[r2SCAN meta-GGA] MoAlGe (Fdd2): cell volume = 358.3 Å³, number of atoms in the cell = 24, volume per atom = 14.93 Å³
[HSE06 hybrid DFT] Ta3Ru (Immm): unit-cell volume (Z = 2) = 133.8 Å³, volume per atom = 16.73 Å³
[HSEsol] B1 CaSe: unit cell volume = 203.5 Å³, number of formula units Z = 4
[r2SCAN meta-GGA] Y2RuCu (P4/mmm, no. 123): conventional cell volume (Z = 1) = 81.08 Å³
[r2SCAN meta-GGA] ZnScN (P4/nmm, no. 129): unit cell volume = 959.4 Å³, number of atoms in the cell = 78
[DFT (PBEsol)] Au3AgIn3Sb2 (F222, no. 22): volume of the unit cell = 845.3 Å³, number of formula units Z = 4
[DFT (PBE)] La2Lu2Hf3O12 (P-1, no. 2): unit cell volume (19 atoms) = 266.2 Å³
[MACE-MPA-0 (machine-learned potential)] MnCoNi2 (Pmmm): unit-cell volume = 45.79 Å³, number of formula units Z = 1
[DFT (PBEsol)] ordered CdGeAs0.5P1.5 (C2, no. 5): volume of the unit cell = 364.6 Å³, number of atoms in the cell = 16
[r2SCAN meta-GGA] ZrCuGa (P6_3/mmc, no. 194): unit-cell volume = 98.76 Å³, number of atoms in the cell = 6
[AM05] PbMgSeTe (R3m, no. 160): unit-cell volume (hexagonal axes) = 332.5 Å³, number of formula units Z = 3
[HSE06 hybrid DFT] In3Bi3Te5Se (Cm, no. 8): volume of the unit cell (Z = 2) = 824.3 Å³
[PET-OMat-S (machine-learned potential)] Sb2S2Se (Pnnm, no. 58): conventional cell volume = 293.2 Å³, number of formula units Z = 2
[SevenNet-l3i5 (machine-learned potential)] VGaF6 (R-3, no. 148): volume of the conventional unit cell (hexagonal axes) = 311.6 Å³, number of atoms in the cell = 24
[r2SCAN meta-GGA] hcp Hf (P63/mmc): cell volume (2 atoms) = 44.46 Å³
[DFT (PBEsol)] CsCd2 (Imma) (remark: doubtful: two programs disagree under PBEsol): unit cell volume (Z = 4) = 416.4 Å³, volume per atom = 34.70 Å³